When Ba$_4$Sn$_2$TiRuO$_{12}$ [#139] is calculated with GGA-PBE (remark: another spin order may be lower), the magnetic moment is 2.16 μB/formula unit. When CuNbMoS$_4$ [#25] is calculated with r²SCAN, the magnetic moment is 0.00 μB/formula unit. We ran GGA-PBE on IrPtBe$_2$ [#225] and found that its magnetic moment is 0.00 μB/formula unit. When VCrIr3Ni3 [P-6m2] is calculated with GGA-PBEsol (remark: doubtful: two programs disagree under PBEsol; another spin order may be lower), the magnetic moment is 1.14 μB/formula unit. When Er$_3$InO [#221] is calculated with r²SCAN (remark: another spin order may be lower), the magnetic moment is 7.88 μB/formula unit. We ran r²SCAN on KLiS [#129] and found that its magnetic moment is 0.00 μB/formula unit. When CsCl-type CoAl is calculated with r²SCAN, the magnetic moment is 0.00 μB/formula unit. When Co$_3$SeSi$_2$S [#160] is calculated with r²SCAN (remark: another spin order may be lower), the magnetic moment is 1.01 μB/formula unit. We ran r²SCAN on Mn$_3$ScN$_4$ [#139] (remark: the magnetic order is undecided) and found that its magnetic moment is 4.33 μB/formula unit. When B1 CaPo is calculated with r2SCAN+rVV10, the magnetic moment is 0.00 μB/formula unit. We ran rMS-RPBEl on FeNiCu2 [P4mm] and found that its magnetic moment is 3.36 μB/formula unit. When ThOs$_2$SiC [#63] is calculated with r²SCAN, the magnetic moment is 0.00 μB/formula unit. When α″-Fe$_8$N is calculated with r²SCAN, the magnetic moment is 21.09 μB/formula unit. When 2H-SnS$_2$ [#164] is calculated with HSE06+D3, the magnetic moment is 0.00 μB/formula unit. We ran r2SCANh on MgZn3Te4 [I-42m] and found that its magnetic moment is 0.00 μB/formula unit. We ran r²SCAN on NdPt$_3$Cd$_2$In$_3$ [#38] (remark: 4f moments left out) and found that its magnetic moment is 0.00 μB/formula unit. We ran PBEsol+SOC on NaFeI$_4$ [#82] (remark: not the ground state) and found that its magnetic moment is 4.94 μB/formula unit. When RbTa(PO4)2 [C2/m] is calculated with r²SCAN, the magnetic moment is 0.00 μB/formula unit. When Cs$_2$NaSiSe [#111] is calculated with r2SCAN+rVV10, the magnetic moment is 0.00 μB/formula unit. When Ti$_5$N$_4$H [#166] is calculated with r²SCAN, the magnetic moment is 0.00 μB/formula unit. When K$_2$PbMnS$_4$ [#23] is calculated with r²SCAN, the magnetic moment is 3.00 μB/formula unit. We ran r2SCAN+U on FeNbO4 [C2/m] and found that its magnetic moment is 0.00 μB/formula unit. When Cs$_8$Cd$_8$In$_7$TiF$_{48}$ [#2] is calculated with r²SCAN (remark: the magnetic order is undecided), the magnetic moment is 1.00 μB/formula unit. When Tl$_2$PbBi [#99] is calculated with r²SCAN, the magnetic moment is 0.00 μB/formula unit.